Task: estimate the r2SCAN result for orthorhombic Ge2BiSb3S8 (C222).
Answer: cell volume V 656.4 Å³ and number of atoms in the cell 28